First-principles data

When La2MgGeO6 (R-3) is calculated with DFT (r2SCAN), the high-frequency dielectric constant is 4.38, the lowest zone-center optical phonon frequency is 43 cm⁻¹, the maximum phonon frequency ω_max at Γ (with NAC) is 725 cm⁻¹, the lowest polar phonon frequency is 129 cm⁻¹ and the Δn(0) is 1.07. When monoclinic Na5RbB6O12 (C2) is calculated with DFT (r2SCAN), the high-frequency dielectric constant is 2.36, the lowest optical phonon frequency is 17 cm⁻¹ and the maximum phonon frequency ω_max at Γ (with NAC) is 1574 cm⁻¹. We ran DFT (r2SCAN) on zincblende silver iodide and found that its high-frequency dielectric constant is 4.71. As measured, AgI (F-43m) has an electronic permittivity of 4.9 (zincblende). We ran DFT (PBEsol) on WMo4Te4Se6 (Cm) and found that its high-frequency dielectric constant is 14.61, its lowest zone-center optical phonon frequency is 44 cm⁻¹, its maximum phonon frequency ω_max at Γ (with NAC) is 339 cm⁻¹, its average Born effective charge of W is -1.99 e and its largest principal refractive index is 4.23. When monoclinic NaLi3S2O8 (P2_1) is calculated with DFT (r2SCAN), the high-frequency dielectric constant is 2.12, the lowest optical phonon frequency is 51 cm⁻¹, the maximum phonon frequency ω_max at Γ (with NAC) is 1226 cm⁻¹ and the reciprocal effective permittivity for polarons (1/ε∞ − 1/ε0) is 0.265. When rhombohedral KH3F4 (R3) is calculated with DFT (r2SCAN), the high-frequency dielectric constant is 1.57, the lowest zone-center optical phonon frequency is 39 cm⁻¹ and the maximum phonon frequency ω_max at Γ (with NAC) is 3010 cm⁻¹. When tetragonal ThC2N4 (P4/mmm) is calculated with DFT (r2SCAN), the high-frequency dielectric constant is 4.68, the lowest zone-center optical phonon frequency is -108 cm⁻¹ and the maximum phonon frequency ω_max at Γ (with NAC) is 2257 cm⁻¹. When tetragonal TaAuSr2O6 (I4/m) is calculated with DFT (r2SCAN), the high-frequency dielectric constant is 5.26, the lowest zone-center optical phonon frequency is -105 cm⁻¹ and the maximum phonon frequency ω_max at Γ (with NAC) is 843 cm⁻¹.